formula	symmetry	theory	result
CuK$_{2}$NbS$_{4}$	Fddd, no. 70	HSEsol	volume of the conventional unit cell (Z = 8) 1652 Å³
Co$_{2}$SnZr$_{2}$	P4/mbm, no. 127	MACE-MPA-0 (machine-learned potential)	volume of the unit cell (10 atoms) 168.7 Å³
ordered In$_{0.6}$Ga$_{0.4}$P$_{0.2}$As$_{0.8}$	Imm2, no. 44	DFT (PBE)	unit cell volume (20 atoms) 531.3 Å³
Bi$_{2}$S$_{3}$	R-3m, no. 166	r2SCAN+rVV10	cell volume (hexagonal axes, 15 atoms) 392.5 Å³
stannite-type Cu$_{2}$GeTe$_{4}$Zn	-	DFT (r2SCAN)	unit-cell volume (16 atoms) 435.1 Å³
Cd$_{2}$HgS$_{2}$Se	P3m1, no. 156	MS2	volume of the unit cell 159.5 Å³; number of atoms in the cell 6; volume per atom 26.59 Å³
MoTa	C2/m, no. 12	DFT (PBEsol)	unit cell volume 196.5 Å³; number of atoms in the cell 12; volume per atom 16.37 Å³
Be2CuAlTe4	I-42m	HISS	volume of the conventional unit cell 396.6 Å³; number of atoms in the cell 16
InLa$_{2}$Pd$_{4}$Sn	P-3m1, no. 164	DFT (r2SCAN)	cell volume V 176.8 Å³; number of formula units Z 1
Cu$_{5}$Ge$_{2}$Ni$_{2}$Sb$_{2}$Sn$_{4}$	P-3m1, no. 164	DFT (r2SCAN)	unit cell volume (15 atoms) 270.0 Å³
Ir$_{3}$RuSr$_{8}$	Pm-3m, no. 221	DFT-LDA	unit-cell volume (12 atoms) 343.1 Å³; volume per atom 28.59 Å³
NbS$_{3}$Se$_{5}$W$_{3}$	Pm, no. 6	DFT-LDA	conventional cell volume 229.4 Å³; number of atoms in the cell 12; volume per atom 19.12 Å³
B2 CaHg	-	PET-OMAD-S (machine-learned potential)	unit-cell volume (Z = 1) 51.41 Å³
C$_{2}$TiZr	Pmmn, no. 59	DFT (PBEsol)	cell volume 90.86 Å³; number of formula units Z 2
PdPtS$_{2}$	Pmmm, no. 47	DFT (r2SCAN)	cell volume (4 atoms) 75.12 Å³
BaCu$_{2}$GeS$_{4}$	P3$_{1}$21, no. 152	hybrid DFT (HSE06)	volume of the unit cell (24 atoms) 526.3 Å³
CuS$_{2}$Zn	P-4m2, no. 115	DFT (PBE)	conventional cell volume 76.10 Å³; number of formula units Z 1; volume per atom 19.03 Å³
ZrMoSi2	R-3m	DFT (PBEsol)	conventional cell volume (hexagonal axes) 203.5 Å³; number of formula units Z 3
Co$_{5}$Ni$_{3}$	Cmmm, no. 65	DFT (PBEsol)	unit cell volume 165.8 Å³; number of formula units Z 2
cubic Laves phase GdPt$_{2}$	-	DFT (r2SCAN)	unit cell volume 452.2 Å³; number of formula units Z 8
O$_{6}$Sb$_{2}$W	P2$_{1}$/c, no. 14	r2SCAN+D4	unit cell volume 249.1 Å³; number of atoms in the cell 18
AlCNbZr	P6$_{3}$mc, no. 186	DFT (r2SCAN)	cell volume V 126.6 Å³; number of atoms in the cell 8
Sn3GeSi2	Imm2	DFT-LDA	unit-cell volume 314.9 Å³; number of atoms in the cell 12
CNb$_{2}$	Pnnm, no. 58	MACE-MPA-0 (machine-learned potential)	unit cell volume (Z = 2) 84.17 Å³